Computed values

| formula | space group | system | method | remark | net spin moment (charge +3) [μB] |
|---|---|---|---|---|---|
| monoclinic ZrO2 | P21/c | Ca on Zr's site next to Cl on O's site | HSE06 | the host may rearrange around Ca_Zr–Cl_O(+3); Ca_Zr–Cl_O(+3) may not be converged | 0 |